Calculated properties

## cesium magnesium hexacyanoferrate(II) [Fm-3m], 57Fe Mössbauer spectrum
r²SCAN results
isomer shift against α-iron (Fe): -0.19 mm/s
quadrupole splitting (Fe): 0.00 mm/s

## BaSr2Cr2O8 [C2]
r2SCAN+U results
net magnetic moment: 0.2 μB/atom

## Y4MgIn3 [I4/mmm]
r²SCAN results
interband ε2 (0.5 eV): 6.0
interband ε2 (0.75 eV): 12
interband ε2 (1 eV): 32
interband ε2 (1.25 eV): 33
interband ε2 (1.5 eV): 38
interband ε2 (2 eV): 24

## 2H-molybdenum disulphide, defect pair of a sulfur monovacancy and a molybdenum monovacancy
HSE results
remark: v_Mo–v_S(-3) may not be converged
net spin moment (charge -3): 1 μB

## Na2CaUO4 [P2/m]
r2SCAN+U results
effective density of valence states at 300 K: 5.9e+20 per cm³
distance to the next valence band of its spin: 0.51 eV
distance to the valence top of the other spin: 2.81 eV

## α-molybdenum disilicide, dilute Ga solute
r²SCAN results
remark: it replaces Si
heat of solution at saturation: 0.11 eV
change of volume: 2.4 Å³ per solute atom

## Zr5Pt2Au3In3Sn2 [Imm2]
HSEsol results
net magnetic moment: 0.0 μB/atom

## AgCo5S8 [F-43m], at 300 K
r²SCAN results
frequency below which heat is carried (50%): 40 cm-1
frequency below which heat is carried (90%): 151 cm-1